- NbCu (I41/amd, No. 141): DFT-PBEsol D_calc 8.869 g/cc, average nearest-neighbor distance 2.671 Å, lattice parameter a 3.777 Å, lattice constant c 8.214 Å, average distance from the Cu site to its 12 nearest neighbors 2.750 Å
- InGaS2 (R3m), sheet, 1 layer: PBE+D3(BJ) cleaving energy 0.31 J/m2
- SrZnH (Pnma): r2SCAN+rVV10 E_f -0.35 eV/atom
- In(SH)S (Pmn21, No. 31): r2SCAN, for one domain at 0 K magnitude of the longitudinal piezoelectric coefficient d33 along c 16.8 pC/N
- RaAuH2 (P4/mbm, No. 127): PBEsol with the coupling to phonons Sommerfeld coefficient 4.72 mJ/(mol K²)
- YBi2 (C2/m, No. 12): r2SCAN+rVV10 D_calc 9.55 g/cc, decomposition energy ΔEd (compound minus competing phases) 102 meV/atom, cohesive energy of the solid 3.80 eV/atom, total density of states (TDOS) at EF 0.36 per eV per atom
- Sc3Si2 (Pnma, No. 62), non-spin-polarized: DFT-PBE E_f -0.63 eV/atom
- C15 LaRu2 (Fd-3m): DFT-r2SCAN D_calc 10.01 g/cc, decomposition energy ΔEd (compound minus competing phases) 61 meV/atom, cohesive energy of the solid 5.61 eV/atom, total density of states (TDOS) at EF 0.95 per eV per atom
- MgMnP2O6 (P312), start: r²SCAN: G0W0 from r2SCAN G₀W₀(r²SCAN) bandgap 7.05 eV, minimum spin-conserving direct band gap (r2SCAN+G0W0) 7.10 eV, spin splitting of the conduction band edge (r2SCAN+G0W0) 0.00 eV, VBM spin splitting from G0W0 with an r2SCAN starting point 0.00 eV
- MgCl2 (magnesium chloride), 2D sheet, bilayer, 0° twist, Cl over deeper-lying Cl: DFT (LDA) calculated bandgap 5.56 eV
- Cd2(O2)F2 (P21/c, No. 14): DFT-r2SCAN mean atomic volume 12.9 Å3/atom
- K3TaSe4 (I-43m, No. 217): r2SCAN+rVV10 D_calc 4.07 g/cc, decomposition energy ΔEd (compound minus competing phases) 28 meV/atom, cohesive energy of the solid 4.04 eV/atom